Simulation summary

r2SCAN predicts that tetragonal Tb2BeGe2 (#127) has a volume of 20 Å³/atom.